Simulation summary

* Hf2Ni3Ga5 [Cmc21]: r²SCAN total magnetic moment per atom 0.00 μB per atom
* C24H20Cd2Cl2N12O2 [P-1]: r2SCAN+rVV10 elastic stiffness C44 8.1 GPa, elastic stiffness C55 6.2 GPa, elastic stiffness C66 9.2 GPa, elastic stiffness C14 -3.4 GPa, elastic stiffness C15 -5.8 GPa, elastic stiffness C16 3.8 GPa
* ILiO3 [Pna21]: r²SCAN (remark: signs depend on the cell's orientation) electro-optic tensor element r33 5.80 pm/V, electro-optic tensor element r51 4.70 pm/V, electro-optic tensor element r23 4.68 pm/V, electro-optic tensor element r42 3.97 pm/V, electro-optic tensor element r13 2.47 pm/V
* MoW [Fd-3m], dilute limit of Fe doping: r²SCAN (remark: it replaces Mo) solution enthalpy at the solid solubility limit 0.67 eV, solute-induced volume change -2.8 Å³ per solute atom, solute magnetic moment 2.9 Bohr magnetons
* Ca2PtZn [Amm2]: PBEsol ν (Hill average) 0.299, longitudinal wave velocity of the polycrystalline aggregate 3.633 km s⁻¹, transverse sound velocity vt of the polycrystalline aggregate 1.944 km s⁻¹, Debye characteristic temperature from elastic data 225.2 K
* AgBr6LiTc [P-31c]: r2SCAN+rVV10 E_hull 16 meV per atom, atomisation energy per atom 3.06 eV per atom, ρ 4.98 g/cm^3
* IrRhRuTa [Pmmm]: r²SCAN G-modulus 177 GPa, Young's modulus 447 GPa, Poisson's ratio 0.26, ρ 16.5 g/cm^3, bulk modulus −V(∂P/∂V) 313 GPa, universal anisotropy factor AU 0.60
* BaPtTe3Zn [P4/nmm]: r²SCAN ΔHf -0.85 eV per atom
* BaCu2Al [R-3m]: PBEsol density of states within about 0.2 eV of the Fermi energy 0.547 states/eV per atom, mean Fermi speed 5.401 10⁵ m/s, polycrystalline shear modulus in the Voigt-Reuss-Hill approximation 22.99 GPa, polycrystalline Young's modulus (Hill) 60.44 GPa, elastic tensor component C11 128.2 GPa, elastic tensor component C12 43.11 GPa
* Ga3Zn5 [Cmmm]: r²SCAN (ρλ)_max (worst transport axis) 7.01 ×10⁻¹⁶ Ω m²
* Ge3Pd2Si [Aem2]: PBEsol density of states within about 0.4 eV of the Fermi energy 0.328 states/eV per atom
* KO [P63/mmc]: PBEsol+D3(BJ) electron effective mass m* 1.13 m₀